First-principles data

rhombohedral Ga3 O24 Sb1 Sc12 in No. 146
functional: HSE06
net moment: 0.00 μB per formula unit